Ti2ZrVGe2Si6 (space group C222) by DFT-PBEsol -> unit cell volume 347.8 Å³, number of atoms in the cell 24, volume per atom 14.49 Å³
defect chalcopyrite cadmium indium telluride by r2SCAN+rVV10 -> volume of the unit cell (14 atoms) 493.8 Å³
manganese cobalt boride MnCoB2 (space group I-4m2) by DFT-PBEsol -> unit cell volume (Z = 4) 124.8 Å³
CaCuP (space group P63/mmc) by DFT-r2SCAN -> conventional cell volume (6 atoms) 110.3 Å³
Y3IrCuNiAl3 (space group P-62m) by DFT-PBEsol -> cell volume V (18 atoms) 333.0 Å³, volume per atom 18.50 Å³
scandium gallium aluminum nitride ScGa24Al7N32 (space group P1) by r2SCANh -> unit-cell volume 714.2 Å³, number of atoms in the cell 64, volume per atom 11.16 Å³
BiGeSe3 (space group R3m) by r2SCAN+rVV10 -> volume of the conventional unit cell (hexagonal axes, 15 atoms) 380.2 Å³
Zr2Ti2Te3Se4S (space group Pm) by r2SCAN+D3(BJ) -> unit cell volume 305.8 Å³, number of formula units Z 1, volume per atom 25.49 Å³
Cd8GaP15 (space group P1) by r2SCANh -> cell volume V 563.8 Å³, number of formula units Z 1
barium calcium zinc telluride BaCa3ZnTe5 (space group Cm) by PET-OMAD-S+D3(BJ) (machine-learned potential) -> unit cell volume 604.3 Å³, number of formula units Z 2, volume per atom 30.21 Å³
Pt2Ni2CuRu3 (space group Fmmm) by PET-MAD-S 1.6 (machine-learned potential) -> cell volume 415.5 Å³, number of atoms in the cell 32
Cu2ZnSnS4 (space group I-42m) by DFT-r2SCAN -> unit cell volume 317.0 Å³, number of atoms in the cell 16, volume per atom 19.81 Å³